Computed values

When monoclinic CrCu3F8 in C2 is calculated with r2SCAN+U, the volume is 12.9 A^3/atom.

We ran r2SCAN on hexagonal Ga2Ni3Ba in P6/mmm (remark: metallic, and in good metals electrons carry most of the heat) and found that its electronic part of the thermal conductivity at 300 K derived from the electrical resistivity via the W–F law is 35 W/m-K, its K/G is 2.20, its longitudinal speed of sound is 4.57 km/s, its transverse sound velocity is 2.43 km/s, its average speed of sound is 2.72 km/s, its Debye temperature θ_D is 318 K and its minimum lattice thermal conductivity κ_min is 0.81 W/m-K.

When monoclinic ZnPt2Si2 in C2/m is calculated with r2SCAN, the mean interband ε″ (800–2500 nm) is 11.

We ran r2SCAN shifted to the HSE06 gap on orthorhombic Sr3LiAs2H in Pnma and found that its long-wavelength refractive index is 2.60, its high-frequency dielectric constant is 6.78, its 589 nm refractive index is 3.01, its birefringence Δn at long wavelengths is 0.017, its 589 nm birefringence is 0.112 and its direct absorption edge (α = 1 μm⁻¹) is 2.29 eV.